First-principles data

## monoclinic LaYbAl3O7 in #4
r²SCAN results
4f-projected electron count per Yb site in the occupied bands: 13.9
3p-projected electron count per Al site in the occupied bands: 0.7
normalized first moment of the occupied Al 3p projected density of states about E_F: -7.92 eV
2p-projected electron count per O site in the occupied bands: 5.1
normalized first moment of the occupied O 2p projected density of states about E_F: -6.90 eV

## tetragonal SrPtGa3 in #107
r²SCAN results
5d-projected electron count per Pt site in the occupied bands: 9.1
normalized first moment of the occupied Pt 5d projected density of states about E_F: -3.52 eV
4s-projected electron count per Ga site in the occupied bands: 1.2
normalized first moment of the occupied Ga 4s projected density of states about E_F: -6.33 eV
4p-projected electron count per Ga site in the occupied bands: 2.2
normalized first moment of the occupied Ga 4p projected density of states about E_F: -3.13 eV

## monoclinic InTaSe4 in #12
r²SCAN+rVV10 results
5s-projected electron count per In site in the occupied bands: 1.0
normalized first moment of the occupied In 5s projected density of states about E_F: -6.28 eV
5p-projected electron count per In site in the occupied bands: 1.6
5d-projected electron count per Ta site in the occupied bands: 3.5
4p-projected electron count per Se site in the occupied bands: 4.4
normalized first moment of the occupied Se 4p projected density of states about E_F: -2.72 eV

## hexagonal Mn4AuAlC2 in #187
r²SCAN results
3d-projected electron count per Mn site in the occupied bands: 5.6
normalized first moment of the occupied Mn 3d projected density of states about E_F: -3.08 eV
5d-projected electron count per Au site in the occupied bands: 9.7
normalized first moment of the occupied Au 5d projected density of states about E_F: -4.91 eV
3p-projected electron count per Al site in the occupied bands: 2.4
normalized first moment of the occupied Al 3p projected density of states about E_F: -3.89 eV

## TiNb5Ru10B4 in P4/m
r²SCAN results
3d-projected electron count per Ti site in the occupied bands: 2.7
normalized first moment of the occupied Ti 3d projected density of states about E_F: -2.54 eV
4d-projected electron count per Nb site in the occupied bands: 4.0
normalized first moment of the occupied Nb 4d projected density of states about E_F: -2.97 eV
4d-projected electron count per Ru site in the occupied bands: 7.2
normalized first moment of the occupied Ru 4d projected density of states about E_F: -3.16 eV

## quaternary Heusler MnCoNiSn
r²SCAN results
5s-projected electron count per Sn site in the occupied bands: 1.4
normalized first moment of the occupied Sn 5s projected density of states about E_F: -9.08 eV
5p-projected electron count per Sn site in the occupied bands: 3.4
normalized first moment of the occupied Sn 5p projected density of states about E_F: -4.48 eV

## triclinic La2W2O9
r²SCAN results
5d-projected electron count per La site in the occupied bands: 1.0
occupied La 5d band centre relative to the VBM: -2.87 eV
4f-projected electron count per La site in the occupied bands: 0.2
occupied La 4f band centre relative to the VBM: -1.80 eV
5d-projected electron count per W site in the occupied bands: 3.0
occupied W 5d band centre relative to the VBM: -4.16 eV

## triclinic C20H22CdN8O6 in #2
r²SCAN+rVV10 results
4d-projected electron count per Cd site in the occupied bands: 9.9
occupied Cd 4d band centre relative to the VBM: -6.87 eV
2p-projected electron count per C site in the occupied bands: 2.7
occupied C 2p band centre relative to the VBM: -5.15 eV
2p-projected electron count per O site in the occupied bands: 4.5
occupied O 2p band centre relative to the VBM: -3.56 eV

## hexagonal Pd6Sn2P in #189
r²SCAN results
3p-projected electron count per P site in the occupied bands: 3.5
normalized first moment of the occupied P 3p projected density of states about E_F: -5.75 eV

## rhombohedral Y8ZnGe3Te4 in #166
r²SCAN+rVV10 results
4p-projected electron count per Ge site in the occupied bands: 3.3
normalized first moment of the occupied Ge 4p projected density of states about E_F: -1.58 eV
5s-projected electron count per Te site in the occupied bands: 1.6
normalized first moment of the occupied Te 5s projected density of states about E_F: -12.02 eV
5p-projected electron count per Te site in the occupied bands: 4.6
normalized first moment of the occupied Te 5p projected density of states about E_F: -3.67 eV

## orthorhombic CrVO4 in #63
r²SCAN+U results
3d-projected electron count per Cr site in the occupied bands: 4.0
occupied Cr 3d band centre relative to the VBM: -2.17 eV
3d-projected electron count per V site in the occupied bands: 2.9
occupied V 3d band centre relative to the VBM: -3.88 eV
2p-projected electron count per O site in the occupied bands: 4.8
occupied O 2p band centre relative to the VBM: -3.17 eV

## orthorhombic NiPd14Te in #38
r²SCAN results
3d-projected electron count per Ni site in the occupied bands: 8.7
normalized first moment of the occupied Ni 3d projected density of states about E_F: -1.91 eV
4d-projected electron count per Pd site in the occupied bands: 9.3
normalized first moment of the occupied Pd 4d projected density of states about E_F: -2.56 eV
5s-projected electron count per Te site in the occupied bands: 1.7
normalized first moment of the occupied Te 5s projected density of states about E_F: -12.80 eV

## monoclinic C5H7N3S in #14
r²SCAN+rVV10 results
3p-projected electron count per S site in the occupied bands: 4.0
occupied S 3p band centre relative to the VBM: -2.63 eV

## tetragonal SrGa5 in #139
r²SCAN results
4s-projected electron count per Ga site in the occupied bands: 1.1
normalized first moment of the occupied Ga 4s projected density of states about E_F: -6.69 eV
4p-projected electron count per Ga site in the occupied bands: 2.2
normalized first moment of the occupied Ga 4p projected density of states about E_F: -3.49 eV

## orthorhombic Sc4GaS2 in #63
r²SCAN results
3p-projected electron count per S site in the occupied bands: 4.7
normalized first moment of the occupied S 3p projected density of states about E_F: -5.44 eV

## tetragonal Zr5Fe2Pd in #140
r²SCAN results
4d-projected electron count per Zr site in the occupied bands: 3.1
normalized first moment of the occupied Zr 4d projected density of states about E_F: -1.82 eV
3d-projected electron count per Fe site in the occupied bands: 6.8
normalized first moment of the occupied Fe 3d projected density of states about E_F: -2.11 eV
4d-projected electron count per Pd site in the occupied bands: 9.2
normalized first moment of the occupied Pd 4d projected density of states about E_F: -3.68 eV